Calculated properties

## CsAgOsBr6 (space group P312)
r2SCAN+rVV10 results
effective mass of electrons: 15.00 mₑ